Na4WO5 (#2) was studied in r2SCAN, where its lattice vibrational entropy at 50 K equals 14 J/(mol K), its lattice vibrational entropy at 100 K equals 50 J/(mol K), its lattice vibrational entropy at 200 K equals 136 J/(mol K), its lattice vibrational entropy at 298 K equals 208 J/(mol K), its lattice vibrational entropy at 600 K equals 361 J/(mol K) and its lattice vibrational entropy at 1000 K equals 483 J/(mol K).
Within r2SCAN, Mg7Ag (#139) is found to have a ΔE_hull of 48 meV per atom, a cohesion energy of 1.88 eV atom⁻¹, a DOS(EF) of 0.39 per eV per atom, a bare Sommerfeld coefficient of 7.44 mJ/(mol K²) and a calculated density of 2.71 g cm⁻³.
Within PBEsol+DMFT, VNi8 (#139) is found to have a Sommerfeld constant of 49.491 mJ/(mol K²).
Within PBEsol+DMFT, SrZrPd2 (#123) is found to have a Sommerfeld constant of 5.596 mJ/(mol K²).
Within r2SCAN, Y3AuAl3 (#12) is found to have a ΔE_hull of 26 meV per atom, a cohesion energy of 4.43 eV atom⁻¹, a DOS(EF) of 0.62 per eV per atom, a bare Sommerfeld coefficient of 10.29 mJ/(mol K²), a calculated density of 5.51 g cm⁻³ and a formation energy with SOC of -0.650 eV atom⁻¹.
Within PET-OMAD-S (machine-learned potential), MgCd4Se5 (#119) is found to have a min. optical phonon freq. at Γ (imag. as negative) of 33.00 1/cm, a coefficient of linear expansion at 300 K averaged over the three principal axes of 2.719 ppm/°C, a Gruneisen gamma at 300 K of 0.283, a Cp at 300 K of 239.0 J/(mol K) and a S(298.15 K) of 424.5 J/(mol K).
BaLaNiBiO6 (Cm) was studied in PBEsol+DMFT, where its Sommerfeld constant equals 1.48 mJ/(mol K²).
Sc4Co2RuSn (R-3m) was studied in r2SCAN, where its ΔE_hull equals 31 meV per atom, its cohesion energy equals 4.88 eV atom⁻¹, its DOS(EF) equals 0.26 per eV per atom, its bare Sommerfeld coefficient equals 4.80 mJ/(mol K²), its calculated density equals 6.03 g cm⁻³ and its formation energy with SOC equals -0.489 eV atom⁻¹.